{"formula": "Ba₃SiO", "sg": "R3̄c", "case": "element: Ba", "xc": "PBEsol, harmonic, at constant volume", "harmonic Cv(298 K) from PBEsol [J/(mol K)]": 120.0}
{"formula": "AgBiSnSe3", "sg": "P3m1", "case": "element: Ag", "xc": "PBEsol, harmonic, at constant volume", "harmonic Cv(298 K) from PBEsol [J/(mol K)]": 147.0}
{"formula": "TbFe₂C₂", "sg": "I4/mmm", "xc": "PBEsol, harmonic, at constant volume", "harmonic Cv(298 K) from PBEsol [J/(mol K)]": 95.5}
{"formula": "K₃NaO₂", "sg": "Ibam", "case": "element: Na", "xc": "PBEsol, harmonic, at constant volume", "harmonic Cv(298 K) from PBEsol [J/(mol K)]": 139.8}